Computed values

crystal & symmetry & method & remark & magnetic moment [μB per formula unit] \\
\hline
AcCu2Zn9 & I41/amd & r²SCAN & - & 0.00 \\
monoclinic Ba$_6$Ni$_2$S$_3$O$_5$ & C2 & HSE06 & another spin order may be lower & 4.0 \\
tetragonal KBaScWO$_6$ & P4$_2$/mmc & r²SCAN & - & 0.00 \\
cubic iron germanide & - & BEEF-vdW & - & 1.15 \\
tetragonal Ra$_3$SrTi$_4$O$_{12}$ & I4mm & r²SCAN+rVV10 & - & 0.00 \\
monoclinic CoMoF$_7$ & P2$_1$/m & r²SCAN+U+rVV10 & - & 0.00 \\
MgNi2O3 & C2/m & HSE06 & - & 0.00 \\
Ca2Fe2RuO8 & C2 & r²SCAN & the magnetic order is undecided & 2.00 \\